First-principles data

At the PBEsol level, SiC (P3m1, #156) ((11-20)-plane biaxial strain: -2%) shows an average electron effective mass of 0.35 m₀. Experiment gives unstrained SiC (phase not stated) an electron mass of 0.6 m_e (mean value).

According to PBEsol, cesium sodium zinc sulfide (CsNaZnS2) (C2/c, #15) (+3% axial strain in the [100] direction) has an average electron effective mass of 0.25 m₀.

According to PBEsol, Pb2HgS2Cl2 (C2/m, #12) ((001)-plane biaxial strain: +3%) (remark: doubtful: it relaxed to a cell whose proportions differ from the given one's by over 8%) has an average electron effective mass of 0.47 m₀.

According to r2SCAN+rVV10, Sm(NH2SO3)3·H2O (P-1) has an average electron effective mass of 2.40 m₀.